{"formula": "NaBr·2H2O", "sg": "P21/c", "case": "holes", "xc": "HSE06 with spin–orbit coupling", "remark": "The holes are so heavy that they may hop rather than move in bands, which the calculation assumes", "600 K Seebeck coefficient when doped to 1e+18 carriers per cubic centimeter [μV/K]": 796, "600 K Seebeck coefficient when doped to 1e+19 carriers per cubic centimeter [μV/K]": 598, "600 K Seebeck coefficient when doped to 1e+20 carriers per cubic centimeter [μV/K]": 399, "600 K Seebeck coefficient when doped to 1e+21 carriers per cubic centimeter [μV/K]": 201}
{"formula": "Cu12Au3Ga", "sg": "P4/mmm", "xc": "r²SCAN", "Fermi-level density of states g(EF) in the presence of SOC [per eV per atom]": 0.30}
{"formula": "SrHgPb", "sg": "P63mc", "case": "(0001) surface, ending in Sr over Pb", "xc": "r²SCAN", "work function φ [eV]": 2.20}
{"formula": "V3Te2Se2", "sg": "C2/m", "xc": "r²SCAN", "formation energy per atom [eV atom⁻¹]": -0.82}
{"formula": "ordered Sc0.5In0.5N", "sg": "R-3m", "xc": "optB86b-vdW", "hole effective mass (harmonic mean over directions) [m_e]": 0.417}
{"formula": "SrAgScSe3", "sg": "Pnma", "xc": "r2SCAN with spin–orbit coupling", "r²SCAN energy gap with spin-orbit interaction [eV]": 1.13}
{"formula": "Hf3RhPd2Al3", "sg": "P-62m", "xc": "r²SCAN", "electric field gradient (EFG) Vzz at palladium nuclei [×10²¹ V/m²]": -8.43, "asymmetry parameter of the electric field gradient at Pd": 0.00, "size of the Pd NMR quadrupolar coupling CQ [MHz]": 134, "highest Pd NQR frequency [MHz]": 40.3, "electric field gradient (EFG) Vzz at aluminum nuclei [×10²¹ V/m²]": -1.21, "asymmetry parameter of the electric field gradient at Al": 0.75}
{"formula": "film of ZrO2(111) (Fm-3m) on FeSe2(010) (Pnnm)", "xc": "r2SCAN+rVV10", "work of interfacial separation [J m⁻²]": 0.551, "shortest interfacial contact distance [Å]": 1.92, "interface dipole barrier [eV]": -0.776}
{"formula": "ordered Cu7In0.5Ga0.5", "sg": "P4/mmm", "xc": "r²SCAN", "Ga 4s PDOS per atom integrated over occupied states": 1.4, "occupied Ga 4s band center relative to the Fermi level [eV]": -7.00, "Ga 4p PDOS per atom integrated over occupied states": 2.8, "occupied Ga 4p band center relative to the Fermi level [eV]": -4.08}
{"formula": "Cd3ZnO4", "sg": "Cmmm", "xc": "r²SCAN", "ratio of bulk modulus to shear modulus": 2.77, "vl [km s⁻¹]": 5.15, "transverse acoustic velocity [km s⁻¹]": 2.54, "average sound speed v_avg [km s⁻¹]": 2.85, "Debye temperature [K]": 368, "glass limit of κ_lat [W m⁻¹ K⁻¹]": 1.1}
{"formula": "In2SbTe", "sg": "P4/mmm", "xc": "r2SCAN+rVV10", "mean atoms-in-molecules (AIM) charge on In [e]": 0.61, "mean atoms-in-molecules (AIM) charge on Sb [e]": -0.53, "mean atoms-in-molecules (AIM) charge on Te [e]": -0.69}
{"formula": "ZnLa2", "sg": "Cmcm", "xc": "PET-MAD-S 1.6 (machine-learned potential)", "remark": "doubtful: it relaxed to a cell whose proportions differ from the given one's by over 8%", "softest optical mode frequency at q = 0 (negative if unstable) [cm⁻¹]": -32.60}
{"formula": "monolayer MoSSe (S side down) on Ag(111)", "xc": "r2SCAN+rVV10", "unrelaxed work of separation W_sep [J m⁻²]": 0.747, "out-of-plane spacing between the 2D layer and the electrode [Å]": 2.66, "WF of the contact [eV]": 4.58, "ΔE_vac on adding the sheet [eV]": -0.610}
{"formula": "film of Ni2B(101) (I4/mcm) on HfSe2(0001) (P-3m1)", "xc": "r2SCAN+rVV10", "shortest interfacial contact distance [Å]": 2.29, "interface dipole barrier [eV]": -0.10}
{"formula": "gamma-Ge3N4", "case": "Be(Ge) (6-fold site), 1 of 12 replaced", "xc": "DD-r2SCANH", "computed widest gap in the density of states around EF [eV]": 3.497, "computed occupied-unoccupied gap [eV]": 3.497}
{"formula": "Cd3S2Te", "sg": "Imm2", "xc": "DFT-LDA", "remark": "doubtful: it includes the strain energy of another functional's geometry", "formation energy per atom [eV atom⁻¹]": -0.52}